r²SCAN+rVV10 run on Ba7In3O2 (Cmmm) (remark: the magnetic order is undecided) finished: net moment per formula unit = 0.57 μB